Formula, Symmetry, Method, "C_V,m at 50 K [J/(mol K)]", "C_V,m at 100 K [J/(mol K)]", "C_V,m at 200 K [J/(mol K)]", "C_V,m at 298 K [J/(mol K)]", "C_V,m at 600 K [J/(mol K)]", "C_V,m at 1000 K [J/(mol K)]", experiment
Ba4STe3, "Pmmm, #47", r2SCAN+rVV10, 117.6, 171.2, 192.0, 196.0, 198.4, 199.2, -
KLiTe, P4/nmm, r2SCAN+rVV10, 29.4, 49.8, 65.7, 70.2, 73.5, 74.4, -
Sr2TiIrO6, C2/m, r²SCAN, 37, 94, 167, 201, 235, 244, -
AlIn2N3, "Cmc2_1, #36", r²SCAN, 18.0, 43.2, 82.2, 108.0, 136.2, 144.6, -
tetragonal AsFeMn, "P4/nmm, #129", r²SCAN, 17.7, 45.9, 65.1, 70.2, 73.5, 74.4, -
C2H4LiNaO5, P-1, r2SCAN+rVV10, 42, 94, 147, 177, 234, 272, -
Ca5Ge3, "I4/mcm, #140", r²SCAN, 65.6, 140.0, 180.8, 191.2, 197.6, 198.4, -
Co2Na7O6Rb, "C2/m, #12", r2SCAN+U, 78, 189, 301, 346, 384, 394, -
Ba3MgUS6, R-3c, r2SCAN+rVV10, 84, 172, 239, 256, 270, 273, -
perovskite KCoF3, Pm-3m, r2SCAN+U, 27.0, 65.5, 99.0, 111.5, 121.0, 123.5, "heat capacity 28.84 cal/(mol K) (298.15 K, calorimetry)"
Fe6Ge2Si, P-62m, r²SCAN, 41.4, 115.2, 180.9, 202.5, 218.7, 222.3, -
GeNiSc, "Pnma, #62", r²SCAN, 15.6, 43.2, 64.2, 69.6, 73.5, 74.4, -
Cs2F6KMn, "I4/mmm, #139", r2SCAN+U, 82, 147, 204, 225, 242, 247, -
B2 BrCs, -, r2SCAN+rVV10, 37.0, 46.0, 48.8, 49.4, 49.8, 49.8, heat capacity 51.76 J/(mol K) (298 K)
CsLaTe3Zn, "Cmcm, #63", r2SCAN+rVV10, 87.6, 126.6, 143.4, 146.4, 148.8, 149.4, -
Ag2AsS2, C2/m, r²SCAN, 53.0, 84.0, 109.0, 117.0, 122.5, 124.0, -